LiRbBr2 (Immm) / PET-OMAD-S (machine-learned potential) / unit cell volume: 489.3 Å³ / number of atoms in the cell: 16 / volume per atom: 30.58 Å³
Se6Br2 (C2) / r2SCAN+rVV10 / unit-cell volume: 485.6 Å³ / number of formula units Z: 2
YTiNO2 (I212121) / HSE06 hybrid DFT / cell volume: 227.3 Å³ / number of formula units Z: 4 / volume per atom: 11.36 Å³
CdSb2 (P-3m1) / WC / unit cell volume (3 atoms): 81.11 Å³ / volume per atom: 27.04 Å³
La2Ni4Ga3Ge (P-4m2) / r2SCAN meta-GGA / cell volume: 172.8 Å³ / number of formula units Z: 1
CdMgSi2Sb2As2 (C2) / Hartree-Fock / unit cell volume: 448.9 Å³ / number of formula units Z: 2
RuAg (P4/mmm) / DFT-LDA / unit cell volume (Z = 1): 29.13 Å³
GaZn4Ti4Zr4Si3 (I222) / PET-MAD-S 1.6 (machine-learned potential) / unit-cell volume: 528.3 Å³ / number of formula units Z: 2
Ni3RuGe2 (P4mm) / DFT-LDA / unit cell volume: 72.92 Å³ / number of atoms in the cell: 6
HgAg2GeS2Te2 (Fmm2) / PET-OMat-S (machine-learned potential) / unit cell volume (32 atoms): 912.2 Å³
Ba3AsCl3 (Pm-3m) / DFT-LDA / unit cell volume (Z = 1): 249.4 Å³
Bi3SbSe3 (P21/m) / HSE06 hybrid DFT / unit cell volume (Z = 2): 467.1 Å³
Fe2SrO6 (P-31m) / HSE06 hybrid DFT (remark: not the ground state) / unit cell volume (Z = 1): 111.6 Å³ / volume per atom: 12.40 Å³
Ni8YLaGe2 (Immm) / r2SCAN meta-GGA / unit-cell volume: 338.8 Å³ / number of atoms in the cell: 24
CoO2 (Fd-3m) / r2SCAN+U / unit cell volume (Z = 16): 492.0 Å³
SnLa2O5 (Pnma) / HSE06 hybrid DFT / volume of the unit cell: 521.0 Å³ / number of formula units Z: 4 / volume per atom: 16.28 Å³